Simulation summary

DFT (r2SCAN) gives TiNb2O3 (space group No. 123) a magnetic moment of 0.00 Bohr magnetons per atom.

r2SCAN+U+rVV10 gives cyanochroite (K2Cu(SO4)2·6H2O) (remark: the magnetic order is undecided) a magnetic moment of 0.03 Bohr magnetons per atom.